Task: estimate the r2SCAN meta-GGA result for ScSnF₅ (space group #15).
Answer: electric field gradient V_zz at Sc -2.88 ×10²¹ V/m², η_Q(Sc) 0.78, Sc quadrupolar coupling magnitude 15.3 MHz, maximum scandium nuclear quadrupole resonance (NQR) frequency 3.06 MHz, electric field gradient V_zz at Sn -16.4 ×10²¹ V/m² and η_Q(Sn) 0.57

Q: What does r2SCAN meta-GGA give for AlZr₃N₂ (space group #194)?
A: The electric field gradient V_zz at Al is -4.79 ×10²¹ V/m², the η_Q(Al) is 0.00, the Al quadrupolar coupling magnitude is 17.0 MHz, the maximum aluminum nuclear quadrupole resonance (NQR) frequency is 5.10 MHz, the electric field gradient V_zz at N is -0.31 ×10²¹ V/m² and the η_Q(N) is 0.00.

Task: estimate the r²SCAN+rVV10 result for RhIrSb₆ (space group #12).
Answer: electric field gradient V_zz at Rh -2.30 ×10²¹ V/m² and η_Q(Rh) 0.05

Q: What does r2SCAN meta-GGA give for MgPtCuZn (space group #119)?
A: The electric field gradient V_zz at Mg is -0.59 ×10²¹ V/m², the η_Q(Mg) is 0.00, the Mg quadrupolar coupling magnitude is 2.82 MHz, the maximum magnesium nuclear quadrupole resonance (NQR) frequency is 0.846 MHz, the electric field gradient V_zz at Cu is 3.84 ×10²¹ V/m² and the η_Q(Cu) is 0.00.

Task: estimate the r2SCAN meta-GGA result for Mg₂PtAl₃ (space group #194).
Answer: electric field gradient V_zz at Al 1.42 ×10²¹ V/m², η_Q(Al) 0.19, Al quadrupolar coupling magnitude 5.03 MHz and maximum aluminum nuclear quadrupole resonance (NQR) frequency 1.50 MHz

Q: What does r2SCAN meta-GGA give for Mn3CoSi (space group P213)?
A: The electric field gradient V_zz at Mn is 4.28 ×10²¹ V/m², the η_Q(Mn) is 0.63, the Mn quadrupolar coupling magnitude is 34.2 MHz, the maximum manganese nuclear quadrupole resonance (NQR) frequency is 9.61 MHz, the electric field gradient V_zz at Co is 3.15 ×10²¹ V/m² and the η_Q(Co) is 0.19.

Q: What does r2SCAN meta-GGA give for Sc3CoAl3Si2 (space group P-62m)?
A: The electric field gradient V_zz at Si is -2.23 ×10²¹ V/m² and the η_Q(Si) is 0.00.

Q: What does r2SCAN meta-GGA give for Zr2FeCo (space group P4/mmm)?
A: The electric field gradient V_zz at Co is 0.84 ×10²¹ V/m², the η_Q(Co) is 0.00, the Co quadrupolar coupling magnitude is 8.53 MHz and the maximum cobalt nuclear quadrupole resonance (NQR) frequency is 1.83 MHz.

Task: estimate the r2SCAN meta-GGA result for AgNiSe2 (space group R-3m).
Answer: electric field gradient V_zz at Se 2.05 ×10²¹ V/m² and η_Q(Se) 0.00

Q: What does r2SCAN meta-GGA give for KBaSiO₃(OH) (space group #4)?
A: The electric field gradient V_zz at Si is 3.78 ×10²¹ V/m² and the η_Q(Si) is 0.35.

Q: What does r2SCAN meta-GGA give for Mg₂CuIn₂ (space group #72)?
A: The electric field gradient V_zz at Mg is -0.60 ×10²¹ V/m², the η_Q(Mg) is 0.77, the Mg quadrupolar coupling magnitude is 2.87 MHz, the maximum magnesium nuclear quadrupole resonance (NQR) frequency is 0.788 MHz, the electric field gradient V_zz at Cu is 2.34 ×10²¹ V/m² and the η_Q(Cu) is 0.90.

Task: estimate the r2SCAN meta-GGA result for HoCo3Cu2 (space group P6/mmm).
Answer: electric field gradient V_zz at Co 4.97 ×10²¹ V/m², η_Q(Co) 0.42, Co quadrupolar coupling magnitude 50.5 MHz, maximum cobalt nuclear quadrupole resonance (NQR) frequency 10.6 MHz, electric field gradient V_zz at Cu -5.85 ×10²¹ V/m² and η_Q(Cu) 0.00

Task: estimate the r2SCAN meta-GGA result for Pt₉ZnSn₂ (space group #123).
Answer: electric field gradient V_zz at Zn -0.15 ×10²¹ V/m², η_Q(Zn) 0.00, Zn quadrupolar coupling magnitude 0.437 MHz, maximum zinc nuclear quadrupole resonance (NQR) frequency 0.131 MHz, electric field gradient V_zz at Sn 1.13 ×10²¹ V/m² and η_Q(Sn) 0.00

Task: estimate the r²SCAN+rVV10 result for La₆AsP₅ (space group #12).
Answer: electric field gradient V_zz at As 0.06 ×10²¹ V/m², η_Q(As) 0.38, As quadrupolar coupling magnitude 0.444 MHz and maximum arsenic nuclear quadrupole resonance (NQR) frequency 0.227 MHz

Q: What does r²SCAN+rVV10 give for Rb₂Ag₂GeSe₄ (space group #70)?
A: The electric field gradient V_zz at Ge is -0.95 ×10²¹ V/m², the η_Q(Ge) is 0.45, the Ge quadrupolar coupling magnitude is 4.52 MHz, the maximum germanium nuclear quadrupole resonance (NQR) frequency is 0.742 MHz, the electric field gradient V_zz at Se is 30.6 ×10²¹ V/m² and the η_Q(Se) is 0.77.

Q: What does r2SCAN meta-GGA give for Y₂Co₃IrP₄ (space group #115)?
A: The electric field gradient V_zz at Y is -0.94 ×10²¹ V/m² and the η_Q(Y) is 0.81.

Task: estimate the r2SCAN meta-GGA result for Ca₇Ag₃N₂ (space group #65).
Answer: electric field gradient V_zz at N 0.22 ×10²¹ V/m², η_Q(N) 0.27, N quadrupolar coupling magnitude 0.111 MHz and maximum nitrogen nuclear quadrupole resonance (NQR) frequency 0.091 MHz

Q: What does r2SCAN meta-GGA give for ZrFe (space group Cmcm)?
A: The electric field gradient V_zz at Zr is 2.39 ×10²¹ V/m², the η_Q(Zr) is 0.18, the Zr quadrupolar coupling magnitude is 10.2 MHz, the maximum zirconium nuclear quadrupole resonance (NQR) frequency is 3.04 MHz, the electric field gradient V_zz at Fe is 6.15 ×10²¹ V/m² and the η_Q(Fe) is 0.41.

Q: What does r2SCAN meta-GGA give for LaPdAuGe₂ (space group #129)?
A: The electric field gradient V_zz at La is 2.59 ×10²¹ V/m², the η_Q(La) is 0.00, the La quadrupolar coupling magnitude is 12.9 MHz and the maximum lanthanum nuclear quadrupole resonance (NQR) frequency is 2.76 MHz.

Q: What does r2SCAN meta-GGA give for HfTi₂Ir (space group #71)?
A: The electric field gradient V_zz at Ti is 2.65 ×10²¹ V/m² and the η_Q(Ti) is 0.74.

Task: estimate the r²SCAN+rVV10 result for Cs₂CaPaSe₄ (space group #10).
Answer: electric field gradient V_zz at Ca 0.98 ×10²¹ V/m², η_Q(Ca) 0.06, Ca quadrupolar coupling magnitude 0.964 MHz and maximum calcium nuclear quadrupole resonance (NQR) frequency 0.207 MHz

Task: estimate the r2SCAN meta-GGA result for Ca3Zn2Al4 (space group C2/m).
Answer: electric field gradient V_zz at Zn 10.2 ×10²¹ V/m², η_Q(Zn) 0.12, Zn quadrupolar coupling magnitude 30.1 MHz and maximum zinc nuclear quadrupole resonance (NQR) frequency 8.99 MHz

Task: estimate the r²SCAN+rVV10 result for C₁₄H₂₀N₂O (space group #2).
Answer: electric field gradient V_zz at O -14.1 ×10²¹ V/m², η_Q(O) 0.29, O quadrupolar coupling magnitude 8.70 MHz and maximum oxygen nuclear quadrupole resonance (NQR) frequency 2.57 MHz

Task: estimate the r2SCAN meta-GGA result for Cu₅ZnAl (space group #63).
Answer: electric field gradient V_zz at Zn -4.99 ×10²¹ V/m², η_Q(Zn) 0.87, Zn quadrupolar coupling magnitude 14.7 MHz, maximum zinc nuclear quadrupole resonance (NQR) frequency 3.98 MHz, electric field gradient V_zz at Al 3.31 ×10²¹ V/m² and η_Q(Al) 0.26

Task: estimate the r2SCAN meta-GGA result for YSc2Ru (space group Cmcm).
Answer: electric field gradient V_zz at Ru 5.08 ×10²¹ V/m², η_Q(Ru) 0.44, Ru quadrupolar coupling magnitude 56.5 MHz and maximum ruthenium nuclear quadrupole resonance (NQR) frequency 16.4 MHz

Task: estimate the r2SCAN meta-GGA result for RbRa₂BiO₅ (space group #71).
Answer: electric field gradient V_zz at Rb 8.18 ×10²¹ V/m², η_Q(Rb) 0.16, Rb quadrupolar coupling magnitude 26.4 MHz, maximum rubidium nuclear quadrupole resonance (NQR) frequency 13.3 MHz, electric field gradient V_zz at Ra -21.9 ×10²¹ V/m² and η_Q(Ra) 0.68

Task: estimate the r²SCAN+rVV10 result for PaF₅ (space group #87).
Answer: electric field gradient V_zz at Pa 30.3 ×10²¹ V/m² and η_Q(Pa) 0.00

Q: What does r2SCAN meta-GGA give for VRhPt₂ (space group #38)?
A: The electric field gradient V_zz at Rh is 3.09 ×10²¹ V/m² and the η_Q(Rh) is 0.03.

Task: estimate the r2SCAN meta-GGA result for Mg₃VN₃ (space group #63).
Answer: electric field gradient V_zz at V 13.7 ×10²¹ V/m², η_Q(V) 0.56, V quadrupolar coupling magnitude 17.2 MHz and maximum vanadium nuclear quadrupole resonance (NQR) frequency 3.56 MHz

Task: estimate the r²SCAN+U+rVV10 result for Cu(H₃PO₄)₂(H₂PO₄)₂ (space group #2).
Answer: electric field gradient V_zz at Cu -17.9 ×10²¹ V/m², η_Q(Cu) 0.12, Cu quadrupolar coupling magnitude 95.0 MHz and maximum copper nuclear quadrupole resonance (NQR) frequency 47.6 MHz

Q: What does r2SCAN meta-GGA give for Ba₃Al(BO₃)₃ (space group #148)?
A: The electric field gradient V_zz at Ba is -12.3 ×10²¹ V/m², the η_Q(Ba) is 0.54, the Ba quadrupolar coupling magnitude is 70.1 MHz, the maximum barium nuclear quadrupole resonance (NQR) frequency is 36.7 MHz, the electric field gradient V_zz at B is 2.75 ×10²¹ V/m² and the η_Q(B) is 0.09.

Q: What does r²SCAN+rVV10 give for BaCa₂SnI₈ (space group #10)?
A: The electric field gradient V_zz at Ba is -1.40 ×10²¹ V/m², the η_Q(Ba) is 0.54, the Ba quadrupolar coupling magnitude is 7.96 MHz, the maximum barium nuclear quadrupole resonance (NQR) frequency is 4.17 MHz, the electric field gradient V_zz at Ca is -0.46 ×10²¹ V/m² and the η_Q(Ca) is 0.70.